{"compound": "C12H16CdN2S8", "space_group": "C2/m", "system": "+0.8% biaxial strain in the (010) plane", "method": "HSE06+D3(BJ)", "electron effective mass [m0]": 1.68}
{"compound": "HfPdTe₄", "space_group": "P3̄m1, no. 164", "system": "point defect Cl_Te (next to 3 Pd), 1 in 16", "method": "HSE06", "remark": "doubtful: it includes the strain energy of another functional's geometry", "ΔE_sub [eV]": -0.1}
{"compound": "Sc5Si2Te", "space_group": "I4/mcm", "system": "(001) surface, ending in Te over 2 Sc", "method": "r2SCAN", "E_vac − EF [eV]": 3.8}
{"compound": "Sc₈Ni₃", "space_group": "C2/m, no. 12", "method": "r2SCAN", "worst-axis ρ0λ [×10⁻¹⁶ Ω m²]": 54.1, "current spin polarisation P [%]": 15}
{"compound": "(100)-oriented CsSbS₂ surface", "space_group": "P2₁/c, no. 14", "system": "Cs termination above S, from the bulk band edges", "method": "r2SCAN+rVV10", "CBM depth below vacuum [eV]": 2.1}
{"compound": "Sr₃Ti₂TaO₉", "space_group": "P3̄c1, no. 165", "method": "r2SCAN", "D_calc [g/cm3]": 6.13, "energy relative to the most stable decomposition products [meV atom⁻¹]": -9, "cohesive energy (E_coh) [eV atom⁻¹]": 6.61, "electronic density of states at the Fermi level N(EF) [per eV per atom]": 0.17}
{"compound": "BaSr₂TeO₆", "space_group": "R3̄, no. 148", "method": "r2SCAN", "V/N [A^3/atom]": 16}
{"compound": "CuScTe₂", "space_group": "P3m1, no. 156", "system": "temperature: 300", "method": "r2SCAN", "c-axis κ_lat at 300 K from first-principles Boltzmann transport (r²SCAN) [W/(m K)]": 3.08}
{"compound": "C₆H₄ClNO₃", "space_group": "P2₁/c, no. 14", "method": "r2SCAN with spin–orbit coupling", "valence-band spin splitting Δv [meV]": 0.00, "α (VB spin splitting) [eV Å]": 0.00, "conduction band spin-splitting energy [meV]": 0.00, "conduction-band spin-splitting coefficient α [eV Å]": 0.00}
{"compound": "Fe₆PdCuAl₈", "space_group": "P4/mmm, no. 123", "method": "r2SCAN", "bulk modulus B0 [GPa]": 140}
{"compound": "CaCoNiAs₂", "space_group": "I4̄m2, no. 119", "method": "r2SCAN", "volume magnetization μ0M [T]": 0.25, "spin polarisation P(EF) [%]": 0.0}
{"compound": "klebelsbergite (Sb₄O₄(SO₄)(OH)₂)", "system": "point defect F_O, site 4a at 0.12 0.49 0.59", "method": "HSE06", "remark": "further charges may be stable", "(+1/−1) charge transition level above the VBM [eV]": 3.13, "(+1/−1) charge transition level below the CBM [eV]": 1.52}
{"compound": "SrAg₂S₂", "space_group": "P3̄m1, no. 164", "method": "r2SCAN", "root-mean-square displacement of Ag along one axis at 0 K [Å]": 0.052, "root-mean-square displacement of Sr along one axis at 0 K [Å]": 0.043, "root-mean-square displacement of S along one axis at 0 K [Å]": 0.053}
{"compound": "NaFe₂(SO₃)₂(OH)·H₂O", "space_group": "P1̄, no. 2", "method": "r2SCAN+U+rVV10", "V/N [A^3/atom]": 11}
{"compound": "Hg₂WBr₈", "space_group": "P1̄, no. 2", "method": "r2SCAN+rVV10", "mean Bader basin volume V_Bader of Hg [Å³]": 25.9, "mean Bader basin volume V_Bader of W [Å³]": 13.8, "mean Bader basin volume V_Bader of Br [Å³]": 33.0}
{"compound": "HfTaSe₄", "space_group": "C2/m, no. 12", "method": "MS-PBEl", "calculated E_gap [eV]": 0.0}
{"compound": "MgNi₉Ge₂", "space_group": "P4/mmm, no. 123", "method": "r2SCAN", "small-sphere absorption in water over the 400–700 nm range [μm²/μm³]": 16, "small-sphere absorption in water over the 700–1350 nm range [μm²/μm³]": 2.9}
{"compound": "amorphous Hf₁₄.₃Zr₁₁.₂Al₉.₄O₆₅.₁", "method": "r2SCAN+rVV10", "remark": "a learned potential made the glass", "material density [g/cm3]": 6.78}
{"compound": "Sc₂Ni₂Zn", "space_group": "Immm, no. 71", "method": "r2SCAN", "worst-axis ρ0λ [×10⁻¹⁶ Ω m²]": 23.1}
{"compound": "ordered Al₀.₂₅In₀.₃₇₅Ga₀.₃₇₅N", "space_group": "P3m1, no. 156", "method": "PET-MAD-S 1.6 (machine-learned potential)", "minimum optical phonon frequency ω_min at the Γ point (imaginary modes negative) [cm^-1]": 47.59}
{"compound": "La₂CuAlS₅", "space_group": "Cmc2₁, no. 36", "system": "at 300 K", "method": "r2SCAN", "phonon frequency below which 50% of the heat is carried [cm^-1]": 49, "phonon frequency below which 90% of the heat is carried [cm^-1]": 164}
{"compound": "ordered NbVGe₀.₅Si₀.₅", "space_group": "P4mm, no. 99", "method": "r2SCAN", "4p-projected electron count per Ge site in the occupied bands": 3.0, "centroid of the occupied Ge 4p PDOS (EF = 0) [eV]": -3.82, "3p-projected electron count per Si site in the occupied bands": 2.9, "centroid of the occupied Si 3p PDOS (EF = 0) [eV]": -3.77}
{"compound": "BaAu₂F₈", "space_group": "I422, no. 97", "method": "r2SCAN", "remark": "without LO-TO splitting", "maximum zone-center phonon frequency (no LO-TO splitting) [cm^-1]": 583}
{"compound": "CaAg₄Br₈", "space_group": "R3̄m, no. 166", "method": "r2SCAN+rVV10", "volume magnetization μ0M [T]": 0.064, "spin polarisation P(EF) [%]": -86}